First-principles data

According to r2SCAN+rVV10, GeS3 in C2 has a unit cell volume (160 atoms) of 3885 Å³. At the rMS-RPBEl level, AsCaRu in P-6m2 shows a unit cell volume of 65.56 Å³, a number of atoms in the cell of 3 and a volume per atom of 21.85 Å³. According to r²SCAN, HgMn3Te4 in Pm (remark: not the ground state) has a unit cell volume of 264.2 Å³, a number of formula units Z of 1 and a volume per atom of 33.03 Å³. At the HSE06 level, orthorhombic Ca2Ge shows a unit cell volume of 337.2 Å³ and a number of formula units Z of 4. At the PBE level, Hf2Se8SiZr in Cm shows a unit cell volume (Z = 2) of 661.1 Å³ and a volume per atom of 27.54 Å³. According to SOGGA, Cd2Hg3S5 in R3m has a unit cell volume (hexagonal axes) of 747.8 Å³ and a number of formula units Z of 3. At the PBEsol level, Ni2CuTe4 in Fd-3m shows a unit cell volume (56 atoms) of 1236 Å³. At the revPBE+D3 level, corundum-type O3V2 shows a unit cell volume (hexagonal axes) of 288.6 Å³ and a number of formula units Z of 6. According to r²SCAN, CsCl-type HgLi has a unit cell volume (2 atoms) of 35.86 Å³ and a volume per atom of 17.93 Å³. According to r²SCAN, BiMgNa in F-43m has a unit cell volume (12 atoms) of 355.1 Å³. According to vdW-DF3-opt1, Ba2Ag in I4/mcm has a unit cell volume (12 atoms) of 486.8 Å³. According to mBEEF, AgAlMn2O4 in I-42m (remark: not the ground state) has a unit cell volume (16 atoms) of 209.8 Å³ and a volume per atom of 13.11 Å³. At the r2SCAN+rVV10 level, CdCu2S2SiTe2 in C2 shows a unit cell volume (Z = 2) of 366.4 Å³ and a volume per atom of 22.90 Å³. At the PBEsol+D3(BJ) level, AlIn2As3 in P6322 shows a unit cell volume (Z = 2) of 247.9 Å³. According to PET-MAD-S 1.6 (machine-learned potential), Pt2S7Sn2Te in Cm has a unit cell volume of 559.7 Å³ and a number of formula units Z of 2. According to EAM (force field), MoPdTi2 in Fm-3m has a unit cell volume of 270.3 Å³, a number of formula units Z of 4 and a volume per atom of 16.89 Å³. At the HSE06 level, CGe3Sn2 in P3m1 shows a unit cell volume of 134.1 Å³, a number of atoms in the cell of 6 and a volume per atom of 22.34 Å³. According to PET-OMAD-S (machine-learned potential), In3N5Sc2 in C2/m has a unit cell volume of 240.4 Å³ and a number of formula units Z of 2. At the PBEsol level, Co2HfGa in P4/mmm shows a unit cell volume of 52.90 Å³, a number of atoms in the cell of 4 and a volume per atom of 13.22 Å³. At the GFN1-xTB (tight binding) level, AuCuSe8Zr4 in F-43m shows a unit cell volume (Z = 4) of 1329 Å³. According to PET-OMAD-S (machine-learned potential), AgAu2Cu in Cmmm has a unit cell volume (8 atoms) of 124.6 Å³ and a volume per atom of 15.57 Å³. According to PET-OMat-S (machine-learned potential), Se3Sr2 in I4_1md has a unit cell volume (20 atoms) of 578.0 Å³. According to PET-OMat-S (machine-learned potential), CNb2Sb MAX phase has a unit cell volume of 128.7 Å³ and a number of formula units Z of 2. According to PBE, Hf3GeSn2 in P-6m2 has a unit cell volume of 140.7 Å³ and a number of atoms in the cell of 6. According to PBE+D3(BJ), Mo2NbS3Se3 in P3m1 has a unit cell volume (9 atoms) of 167.7 Å³. According to PBE, AsBi3Ca2Mg4 in Cm has a unit cell volume (Z = 2) of 577.5 Å³ and a volume per atom of 28.87 Å³. At the PBE level, NaTl-type LiZn in Fd-3m shows a unit cell volume of 235.2 Å³ and a number of formula units Z of 8. According to PBEsol, NbRuTi3 in R3m has a unit cell volume (hexagonal axes, 15 atoms) of 234.4 Å³. According to B1WC, HfMgN2 in R-3m has a unit cell volume (hexagonal axes) of 131.4 Å³ and a number of formula units Z of 3. At the r²SCAN level, Al2CuGaO5 in Pmn2_1 shows a unit cell volume of 177.8 Å³ and a number of atoms in the cell of 18. According to LDA, GeSc2 in P-3m1 has a unit cell volume of 69.84 Å³ and a number of formula units Z of 1. At the r²SCAN level, Mg3Sc in P4/nmm shows a unit cell volume (Z = 2) of 184.0 Å³.